r²SCAN+rVV10 gives Sb3O2S2 (C2/m) an unscreened free-electron (Drude) plasma energy of 2.85 eV, an unscreened plasma energy (minimum over polarisation directions) of 1.77 eV, a ħω of the lowest plasmon of 10.31 eV, a solar absorptance of an opaque sample of 67 %, a VLT (10 nm film) of 54 % and a hyperbolic spectral bandwidth Δ(ħω) of 0.29 eV.
r²SCAN predicts that Zn₃HgSe₄ (Cm) has a ΔE_f of -0.67 eV/atom.
r²SCAN gives ScTlSnBr₆ (P312) (ε_[11̄00] = +0.75%, uniaxial) an average lateral strain of -0.354 %.
r²SCAN+rVV10 gives Fr2NiSe2 (Immm) a minimum nickel–selenium bond distance d_min of 2.39 angstrom and a minimum francium–selenium bond distance d_min of 3.68 angstrom.
GGA-PBEsol predicts that ZrNi₆Al (P4/mmm) (under biaxial strain of +1.5% in the (110) plane) has a density of states within about 0.2 eV of the Fermi energy of 0.769 states/eV per atom, a strain-induced change in total energy of 5.779 meV atom⁻¹ and an average in-plane stress (tensile positive) of 5.066 GPa.
r²SCAN+rVV10 gives WMo₃Te₂Se₆ (P6̄m2) an avg. on-site spring constant k of W of 348 N/m, an avg. on-site spring constant k of Mo of 320 N/m, an avg. on-site spring constant k of Te of 182 N/m and an avg. on-site spring constant k of Se of 186 N/m.
r²SCAN predicts that CaLaY2S4 (P2/m) has an ε′(633 nm) of -3.0 and an imaginary part of the relative permittivity at 633 nm of 2.0.
r²SCAN shifted to the HSE06 gap gives SrSiF (R-3m) a calculated excess of the optical onset over the energy gap of 0.92 eV, an E_onset (direct absorption, α = 10/μm) of 2.02 eV, an α_direct at λ = 589 nm of 11 per μm and a η_max of an ideal 0.5 μm thick solar cell (direct transitions only) of 10.1 %.
r²SCAN+rVV10 predicts that a (112) slab of MgGeN₂ (magnesium germanium nitride) (P4̄m2) has a surface energy per unit area of 1.95 J m⁻².
r²SCAN predicts that CaIn₂ (P6₃/mmc) has an energy liberated by reaction with solid Al of 0.00 eV per Al atom and a first-step aluminum uptake by weight of starting material of 0.0 %.
r²SCAN gives K2BeF4 (Pnma) a modulus of rigidity (G) of 18.8 GPa, a Young's modulus of 48.0 GPa, a ν of 0.28, a ρ of 2.70 g/cm3, a bulk modulus B of 35.5 GPa and a universal anisotropy index (5G_V/G_R + K_V/K_R − 6) of 0.20.
r²SCAN+U gives Fe₃Cr₂V(PO₄)₆ (P1) a main component V_zz of the EFG tensor at V of 6.98 ×10²¹ V/m², a V quadrupolar asymmetry parameter η_Q of 0.96, a V NQCC (absolute value) of 8.78 MHz and a maximum vanadium nuclear quadrupole resonance (NQR) frequency of 1.70 MHz.
r²SCAN+D3(BJ) gives Li₂PtO₃ (lithium platinate) (C2/m) (under an applied pressure of 5 GPa) a lowest zone-centre optic mode frequency (negative when imaginary) of 163.0 cm⁻¹, a relative permittivity ε_r (electronic contribution, averaged over directions) of 5.077 and a mean long-wavelength refractive index of 2.253.
r²SCAN predicts that orthorhombic Pr₂SiO₄Te has a main component V_zz of the EFG tensor at Si of 2.28 ×10²¹ V/m², a Si quadrupolar asymmetry parameter η_Q of 0.11, a main component V_zz of the EFG tensor at Te of 6.49 ×10²¹ V/m² and a Te quadrupolar asymmetry parameter η_Q of 0.03.
r²SCAN predicts that Bi₂WO₆ (bismuth tungstate) (Pbcn) has a net spin moment of 0.00 μB/atom.
PET-MAD-S 1.6 (machine-learned potential) gives Si substituting for Ge in HgGeSb2 (I-42d) (1 in 10) a substitution energy of 0.12 eV.
r²SCAN predicts that LaMg₃N₃ (R3̄m) has a net spin moment of 0.00 μB/atom.
HSE03 gives Ti4GaPb (P-6m2) (remark: without LO-TO splitting) a highest Γ-point phonon frequency of 305 cm⁻¹.
MS-PBEl gives ZnSnSSe (P63mc) (-0.5% biaxial strain in the (0001) plane) a calculated E_g (direct) of 1.195 eV.
r²SCAN+U predicts that Li₄Cr₃Ti₂V₃O₁₆ (P1) has an E_hull of 20 meV atom⁻¹ and a ρ of 4.15 g/cm3.
r²SCAN+U predicts that Fr₂LiCr₃F₁₂ (R3̄m) has a density of states effective mass for electrons of 6.5 m_0, an electron effective density of states (Nc) at 300 K of 4.2e+20 per cm³, an energy separation to the next conduction band of the same spin of 0.00 eV, an energy separation to the opposite-spin conduction band minimum of 1.01 eV, a m_h* of 16 m_0 and a density-of-states mass m_d* for holes of 20 m_0.
r²SCAN+rVV10 with HSE06 band edges gives CsCuO(100)/tetragonal HfO₂(001) an E_v(film) - E_v(substrate) of 3.54 eV and an E_c(film) - E_c(substrate) of -0.578 eV.
r²SCAN+rVV10 predicts that MgB₂C₂ (Pnnm) has a modulus of rigidity (G) of 129 GPa and a Young's modulus of 301 GPa.
r²SCAN gives Nb₆Cr₅Al (Immm) an average atomic basin volume of niobium from Bader analysis of 16.1 Å^3, an average atomic basin volume of chromium from Bader analysis of 14.1 Å^3 and an average atomic basin volume of aluminum from Bader analysis of 14.0 Å^3.
r²SCAN+rVV10 gives Al2Se3 (Cc) an average atomic basin volume of aluminum from Bader analysis of 6.4 Å^3 and an average atomic basin volume of selenium from Bader analysis of 36.9 Å^3.
r²SCAN with spin–orbit coupling gives FeNi2B (Pnma) an orbital magnetic moment of nickel with spins along the b axis of 0.018 Bohr magnetons.
r²SCAN predicts that V₄W₅Mo (P4/mmm) has a Fermi-level density of states of 0.59 per eV per atom.
r²SCAN gives Ag₂CuSb (P4/mmm) a smallest silver–silver separation d_min of 2.87 angstrom and a minimum copper–antimony bond distance d_min of 2.87 angstrom.
r²SCAN predicts that In₂GaAlO₆ (P6̄m2) has a lowest zone-centre optic mode frequency (negative when imaginary) of 91.26 cm⁻¹, an average lattice thermal conductivity at 300 K of 23.82 W/m-K, a κ_ph(300 K) perpendicular to the c axis of 25.59 W/m-K, a κ_ph ∥ c at 300 K of 20.29 W/m-K and an isotopically pure lattice thermal conductivity κ_pure at 300 K, averaged over x, y and z of 23.91 W/m-K.
r²SCAN+rVV10 with HSE06 band edges gives HfS₃(001)/monoclinic BiVO₄(010) an E_v(film) - E_v(substrate) of 1.31 eV.
mBEEF predicts that SnSi₂ (Imma) has a calculated band-gap energy of 0.00 eV.
r²SCAN+rVV10 with HSE06 band edges gives Fd-3m Si(111) on P-3m1 ZrS2(0001) an E_v(film) - E_v(substrate) of 0.75 eV.